Simulation summary

Crystal	Space group	Functional	Result
CaY5Ru4	P4/mmm	r2SCAN	unit cell volume (Z = 1) 229.6 Å³
Ni2GeTe	P3m1	r2SCAN	unit cell volume 562.2 Å³; number of formula units Z 8; volume per atom 17.57 Å³
monoclinic As₄CoNi₃Sc	P2₁/m	r2SCAN+rVV10	unit cell volume 261.7 Å³; number of formula units Z 2
D022 Ni₃W	-	GAM	unit cell volume 94.75 Å³; number of atoms in the cell 8
tetragonal Fe₃MnNiPt	P4mm	MACE-MPA-0 (machine-learned potential)	unit cell volume (Z = 1) 73.60 Å³; volume per atom 12.27 Å³
orthorhombic AuCu₂KO₂	Imm2	PBE	unit cell volume (12 atoms) 236.3 Å³; volume per atom 19.69 Å³
monoclinic Mg₃Nb₂Se₈	C2/m	HSE06	unit cell volume (26 atoms) 663.5 Å³
monoclinic Co₃Ni₂Si₁₀	C2/m	GFN1-xTB (tight binding)	unit cell volume 421.6 Å³; number of atoms in the cell 30
hexagonal ordered K₃P₀.₅As₀.₅	P6̄m2	PET-OMat-S (machine-learned potential)	unit cell volume (8 atoms) 299.6 Å³
tetragonal In₃SnZn₂	P4/mmm	r2SCAN+SOC	unit cell volume 134.9 Å³; number of atoms in the cell 6
tetragonal LaNiPdSb₂	P4/nmm	r2SCAN	unit cell volume 214.2 Å³; number of atoms in the cell 10
orthorhombic BiI₂S₂Sb	Pmc2₁	PET-MAD-S 1.6+D3(BJ) (machine-learned potential)	unit cell volume (12 atoms) 365.7 Å³
cubic InLiSb	F4̄3m	r2SCAN	unit cell volume 344.6 Å³; number of formula units Z 4; volume per atom 28.72 Å³
monoclinic Sc₅SeTe₄	C2/m	r2SCAN	unit cell volume 490.2 Å³; number of formula units Z 2
Cs2RuF8	C2/m	r2SCAN	unit cell volume (22 atoms) 484.2 Å³
cubic In₂Pt	Fm3̄m	MACE-MPA-0 (machine-learned potential)	unit cell volume (12 atoms) 271.9 Å³
orthorhombic BCV₂	Amm2	r2SCAN	unit cell volume 68.43 Å³; number of atoms in the cell 8
orthorhombic yttrium hypocarbide (Y₂C)	Cmcm	SOGGA	unit cell volume (Z = 4) 271.6 Å³
hexagonal Cu₂GaPt₃	P6₃/mcm	PBEsol	unit cell volume (Z = 2) 165.7 Å³
orthorhombic AlCl₈Nb	Cmcm	r2SCAN+rVV10	unit cell volume (40 atoms) 1064 Å³
trigonal Cd₂S₂SeSn	P3m1	PET-OMAD-S (machine-learned potential)	unit cell volume 157.1 Å³; number of atoms in the cell 6; volume per atom 26.18 Å³
rhombohedral mercury thioindate (HgIn₂S₄)	R3m	r2SCAN+rVV10	unit cell volume (hexagonal axes, Z = 6) 975.7 Å³
monoclinic BiLaO₅Ru	P2₁/c	r2SCAN+rVV10	unit cell volume 414.7 Å³; number of atoms in the cell 32; volume per atom 12.96 Å³
C4H5NO4S	P-1	HSE06+D3(BJ)	unit cell volume 305.6 Å³; number of atoms in the cell 30